HSE06 with spin–orbit coupling run on MgZnSi2P4 (I-4), holes finished: Seebeck coefficient at 900 K and a carrier concentration of 1e+18 cm⁻³ = 732 uV/K, Seebeck coefficient at 900 K and a carrier concentration of 1e+19 cm⁻³ = 534 uV/K, Seebeck coefficient at 900 K and a carrier concentration of 1e+20 cm⁻³ = 340 uV/K, Seebeck coefficient at 900 K and a carrier concentration of 1e+21 cm⁻³ = 168 uV/K
r²SCAN run on Y2CuGe (Amm2) finished: electronic DOS at the Fermi energy = 0.50 per eV per atom
r²SCAN run on La7Rh2Te2 (Cm) finished: formation energy = -1.0 eV atom⁻¹
r²SCAN run on Nb2PtSn (P4/mmm) finished: shortest Nb–Nb bond length = 2.82 angstrom, Pt–Sn nearest-neighbor distance = 2.82 angstrom
r²SCAN run on H-terminated diamond (111)–La2Ni3 interface finished: interface energy per unit area = -0.19 J m⁻²
r²SCAN run on YSc5S6 (C2/m) finished: T_lum (film thickness 10 nm) = 78 %, width of the hyperbolic region = 0.00 eV, mean interband ε″ (800–2500 nm) = 3.3
r²SCAN run on SrLa2Si6 (P6/mmm) finished: reflectance at 450 nm = 46 %, reflectance at 550 nm = 57 %, reflectance at 633 nm = 63 %, reflectance at 650 nm = 65 %
r2SCAN+rVV10 run on C24H32O5 (P1) finished: me* (5° from [100]) = 3.3 m_e, effective electron mass at 5° to the b* axis = 12 m_e
r²SCAN run on Ba2InGa4Sn3 (P-4m2) finished: ε2 at 3 eV excluding the intraband (Drude) term = 17, ε2 at 5 eV excluding the intraband (Drude) term = 4.9
r2SCAN+U run on rhombohedral BiFeO3 (R3c) finished: formation energy = -1.5 eV atom⁻¹
r²SCAN run on SrZnOTe (P212121) finished: tellurium electric field gradient (Vzz) = 19.5 ×10²¹ V/m², Te quadrupolar asymmetry parameter ηQ = 0.91
HSE06 run on Zn4B6O12Se (I-43m), (100) surface, ending in half a plane of B over 2 Zn, from the bulk band edges finished: surface IP = 8.5 eV
r2SCAN+rVV10 run on Fm-3m Pt(111) on P63/mmc Co(10-10), fit 2 finished: work of separation W_sep = 4.82 J m⁻², shortest interatomic distance across the interface = 2.48 angstrom, ΔΦ (Pt relative to Co) = 1.03 eV
r²SCAN run on CdS (R3m) finished: hole conductivity effective mass (directional harmonic mean) = 0.380 m_e; vs observed: CdS (P63mc): hole mass 0.8 m_e (300 K)
r2SCAN+rVV10 with HSE06 band edges run on Ca6Bi2AsP (P21/c), P vacancy, in the growth that favours it most finished: ΔEf(q = +3) with the Fermi energy at the VBM = 0.49 eV, ΔEf(q = +2) with the Fermi energy at the VBM = 0.25 eV, ΔEf(q = +1) with the Fermi energy at the VBM = 0.79 eV, ΔEf(q = 0) with the Fermi energy at the VBM = 2.15 eV
r2SCAN+rVV10 run on TiSi2 (010) (Fddd) deposited on rhombohedral Ni3Se2 (10-11) finished: work of separation W_sep = 2.06 J m⁻², shortest interatomic distance across the interface = 2.18 angstrom, ΔΦ (TiSi2 relative to Ni3Se2) = -0.09 eV